DFT results

BaN2 (space group C2/c), neutral N vacancy, N-rich
functional: DFT (r2SCAN)
defect formation enthalpy ΔHf: 1.60 eV

orthorhombic inverse perovskite Ca3SiO (space group Pnma), neutral vacant silicon site, Si-rich limit
functional: DFT (r2SCAN)
defect formation enthalpy ΔHf: 3.05 eV